* SnPt8 (I4/mmm): PET-OMat-S (machine-learned potential) lowest Γ-point phonon frequency excluding acoustic modes (imaginary reported as negative) 75.12 1/cm
* AuRbTeSe2 (C2/c): GGA-PBEsol average of the 9 shortest interatomic distances from the Rb site 3.600 Å
* Mo2Se3S (P-6m2), vacant S site, at the defect's most favorable μ limit: r2SCAN+rVV10 with HSE06 band edges E_form at the VBM (q = 0) 1.99 eV, E_form at the VBM (q = -2) 3.74 eV
* K2Cd(SeO4)2·2H2O (P-1): r²SCAN stiffness coefficient c24 -0.4 GPa, stiffness coefficient c25 -1.4 GPa, stiffness coefficient c26 -1.3 GPa, stiffness coefficient c34 3.6 GPa, stiffness coefficient c35 2.3 GPa, stiffness coefficient c36 -11.0 GPa
* K4HBrCl2 (P2/m): r2SCAN+rVV10 effective hole mass parallel to b 2.5 m_0, hole mass 7° off the c-axis 45 m_0
* Al3Ca (P63/mmc): r²SCAN imaginary dielectric function ε2 (interband only) at 3 eV 15, imaginary dielectric function ε2 (interband only) at 5 eV 3.9
* PtPd (I41/amd): r²SCAN density of states at the Fermi level with spin-orbit coupling 1.48 per eV per atom
* PaC2 (I4/mmm): r²SCAN absorption cross section per unit volume of a small sphere in water from 400 to 700 nm 21 μm²/μm³, absorption cross section per unit volume of a small sphere in water from 700 to 1350 nm 11 μm²/μm³